Within r2SCAN meta-GGA, Mg2Pd9As (P4/mmm) is found to have an absorption of a small sphere in water (400 to 700 nm) of 14 μm²/μm³ and an absorption of a small sphere in water (700 to 1350 nm) of 4.3 μm²/μm³. Within r2SCAN meta-GGA, monoclinic Al$_2$Cu$_2$Ni (#15) is found to have an absorption of a small sphere in water (400 to 700 nm) of 16 μm²/μm³ and an absorption of a small sphere in water (700 to 1350 nm) of 6.4 μm²/μm³. Within r2SCAN meta-GGA, tetragonal Ir$_2$TaTiCa (#119) is found to have an absorption of a small sphere in water (400 to 700 nm) of 14 μm²/μm³ and an absorption of a small sphere in water (700 to 1350 nm) of 7.7 μm²/μm³. Within r2SCAN meta-GGA, orthorhombic Pd$_5$Mg$_2$Te (#55) is found to have an absorption of a small sphere in water (400 to 700 nm) of 20 μm²/μm³ and an absorption of a small sphere in water (700 to 1350 nm) of 5.8 μm²/μm³. Within r2SCAN meta-GGA, tetragonal Ir$_2$LaSi$_2$N (#139) is found to have an absorption of a small sphere in water (400 to 700 nm) of 11 μm²/μm³ and an absorption of a small sphere in water (700 to 1350 nm) of 11 μm²/μm³. Within r2SCAN meta-GGA, cubic GaPtPdHf (#216) is found to have an absorption of a small sphere in water (400 to 700 nm) of 20 μm²/μm³ and an absorption of a small sphere in water (700 to 1350 nm) of 5.7 μm²/μm³. monoclinic Ca$_3$Ge$_2$N$_2$ (#11) was studied in r2SCAN meta-GGA, where its absorption of a small sphere in water (400 to 700 nm) equals 9.6 μm²/μm³ and its absorption of a small sphere in water (700 to 1350 nm) equals 8.4 μm²/μm³. Within r2SCAN meta-GGA, TlMnTeO₆ (No. 149) is found to have an absorption of a small sphere in water (400 to 700 nm) of 8.5 μm²/μm³ and an absorption of a small sphere in water (700 to 1350 nm) of 3.5 μm²/μm³.